Calculations on AgCuHgGeTe4 [#82] with PET-OMat-S (machine-learned potential) yield a lowest optical phonon at the zone centre (negative if imaginary) of 29.78 cm⁻¹.